Calculated properties

Formula	Space group	System	measured	Theory	Result
GaAlO3	R32	Al vacancy	-	r2SCAN with HSE06 band edges	E(2-/3-) - E_VBM 2.71 eV; E_CBM - E(2-/3-) 3.32 eV
orthorhombic W2C (tungsten carbide)	No. 60	-	W2C (cubic): superconducting temperature = 5.2 K	PBEsol + spin-orbit coupling	λep 0.72; share of the total EPC constant due to the three lowest-frequency phonon branches 14 %; Tc 5.6 K; anisotropic Tc 5.7 K; McMillan superconducting critical temperature 6.2 K; Allen–Dynes Tc 6.4 K